| Compound | Symmetry | Functional | Remark | Result |
|---|---|---|---|---|
| Gd2Cu9Al | Cmmm, #65 | PBE+U | - | unit cell volume (24 atoms) 374.4 Å³ |
| K2ZnPH | I4mm, #107 | r²SCAN | - | unit cell volume (10 atoms) 297.5 Å³; volume per atom 29.75 Å³ |
| VAu4 | I4/m | r²SCAN | - | volume of the unit cell (Z = 2) 170.1 Å³ |
| BaSrNi2Pb6 | Amm2, #38 | HSE06 | - | unit cell volume (20 atoms) 551.4 Å³ |
| GaAl2P2Sb | P3m1 | PET-OMat-S (machine-learned potential) | - | unit cell volume 142.5 Å³; number of formula units Z 1 |
| Al5P4As | I-4, #82 | PBE | - | cell volume 428.4 Å³; number of atoms in the cell 20; volume per atom 21.42 Å³ |
| NaFe2F6 | Cmmm | r²SCAN+U | - | cell volume 448.6 Å³; number of formula units Z 4 |
| NbReO6 | I4, #79 | r²SCAN+rVV10 | - | volume of the conventional unit cell (16 atoms) 216.8 Å³ |
| Ba2TiNbO6 | P4/mmm, #123 | optB88-vdW | - | unit cell volume (10 atoms) 135.2 Å³ |
| Ge3S5 | C2/c, #15 | r²SCAN+rVV10 | - | volume of the conventional unit cell (128 atoms) 3128 Å³; volume per atom 24.44 Å³ |
| TiMoRe2 | Fm-3m, #225 | PBEsol | - | unit cell volume 236.9 Å³; number of formula units Z 4 |
| PaIBr2 | Imm2, #44 | r²SCAN+rVV10 | - | conventional cell volume 290.6 Å³; number of formula units Z 2 |
| Bi2CoHfO6 | P2_1/c, #14 | r²SCAN+U | - | unit cell volume 260.0 Å³; number of formula units Z 2 |
| Ge3SiC4 | Pm, #6 | GFN1-xTB (tight binding) | doubtful: it relaxed to a cell whose proportions differ from the given one's by over 8% | volume of the conventional unit cell (8 atoms) 101.4 Å³; volume per atom 12.67 Å³ |
| SrRh2Si2 | I4/mmm | r²SCAN | - | unit cell volume (10 atoms) 179.8 Å³; volume per atom 17.98 Å³ |
| NaCuTe2 | P4/nmm | r²SCAN+rVV10 | - | unit cell volume 200.9 Å³; number of atoms in the cell 8 |
| PbAl2S4 | Cccm, #66 | r²SCAN | - | volume of the unit cell (28 atoms) 655.2 Å³; volume per atom 23.40 Å³ |
| cuprous hexafluoroantimonate | R-3, #148 | PBEsol | - | unit cell volume (hexagonal axes) 387.8 Å³; number of formula units Z 3 |
| InGa4P4Sb | R3m | PBEsol | - | cell volume (hexagonal axes) 681.7 Å³; number of atoms in the cell 30 |
| AgAuAl | Cmmm, #65 | EAM (force field) | doubtful: it relaxed to a cell whose proportions differ from the given one's by over 8% | unit cell volume 207.9 Å³; number of formula units Z 4 |
| BaBiSbSe2 | P21/m | r²SCAN | - | unit cell volume (Z = 8) 1416 Å³ |
| Ru2C3 | P63/mmc | MACE-MPA-0 (machine-learned potential) | - | volume of the unit cell 93.44 Å³; number of formula units Z 2 |
| K2FeGe3Se8 | P2_1, #4 | r²SCAN+D4 | - | cell volume 1603 Å³; number of formula units Z 4 |
| AgGa4 | Ccce, #68 | r²SCAN | - | unit cell volume (Z = 4) 369.8 Å³ |
| Ni9Zn2Sn | P4/mmm, #123 | r²SCAN | - | unit cell volume 138.6 Å³; number of formula units Z 1 |
| WTi2S6 | P-31m, #162 | SCAN | - | unit-cell volume 166.0 Å³; number of formula units Z 1 |
| Li4NiSi2O7 | Cc, #9 | PBE+U | - | unit-cell volume 578.5 Å³; number of formula units Z 4 |
| AlInP2 | P-4m2, #115 | GFN1-xTB (tight binding) | - | volume of the conventional unit cell 95.02 Å³; number of atoms in the cell 4; volume per atom 23.75 Å³ |
| MgZn2S2Se | Imm2, #44 | PBEsol | - | cell volume V (12 atoms) 255.8 Å³; volume per atom 21.32 Å³ |
| PtPdNi2Ge4 | Pm | PBEsol | - | unit cell volume (Z = 1) 116.5 Å³ |
| Sc2Te2Se | C2/c, #15 | r²SCAN+rVV10 | - | cell volume V 561.2 Å³; number of formula units Z 4 |
| CdPaTaO6 | P-31c | r²SCAN | - | cell volume (18 atoms) 250.0 Å³ |